compound	symmetry	theory	unit cell volume (hexagonal axes) [Å³]	number of atoms in the cell
Tl2PbHgCl6	R3, rhombohedral	r2SCAN+rVV10	901.8	30